First-principles data

| compound | space group | case | functional | result |
|---|---|---|---|---|
| Ti4ZrN4 | I4/m | -4.5% biaxial strain in the (001) plane, other dimensions held | PBEsol | lowest optical-branch frequency at the BZ center (negative for an imaginary mode) 210.4 cm-1 |
| LaPtAsO6 | P312 | - | HISS | lowest optical-branch frequency at the BZ center (negative for an imaginary mode) 122.5 cm-1 |
| iron monosilicide (FeSi) | Pm-3m | -1% biaxial strain in the (110) plane | r2SCAN | lowest optical-branch frequency at the BZ center (negative for an imaginary mode) 325.9 cm-1 |
| ScZrTaO6 | P42nm | -2.4% biaxial strain in the (001) plane | HSE06 | lowest optical-branch frequency at the BZ center (negative for an imaginary mode) 67.23 cm-1 |
| SnInAsSe | P3m1 | - | rev-vdW-DF2 | lowest optical-branch frequency at the BZ center (negative for an imaginary mode) 38.47 cm-1 |
| LaBi2O4Br | P4/mmm | - | r2SCAN | lowest optical-branch frequency at the BZ center (negative for an imaginary mode) 53.08 cm-1 |
| TlSiTe3 | C2/m | - | rVV10 | lowest optical-branch frequency at the BZ center (negative for an imaginary mode) 15.99 cm-1 |
| Sc4TiO8 | C2/m | -1.5% biaxial strain in the (010) plane | r2SCAN | lowest optical-branch frequency at the BZ center (negative for an imaginary mode) -213.3 cm-1; mean clamped-ion dielectric constant 4.495; directionally averaged long-wavelength refractive index 2.120 |
| SnTiGe2Te2 | P4mm | +2.4% uniaxial strain along [001] | r2SCAN | lowest optical-branch frequency at the BZ center (negative for an imaginary mode) 12.67 cm-1 |
| BeZn4Se2Te3 | Cm | - | SevenNet-l3i5 (machine-learned potential) | lowest optical-branch frequency at the BZ center (negative for an imaginary mode) 42.95 cm-1 |
| Ta5Co | C2/m | - | PET-OMat-S (machine-learned potential) | lowest optical-branch frequency at the BZ center (negative for an imaginary mode) 99.40 cm-1 |
| AgIn2AsS2 | I-4m2 | at 1 GPa | HSE06 | lowest optical-branch frequency at the BZ center (negative for an imaginary mode) 41.18 cm-1 |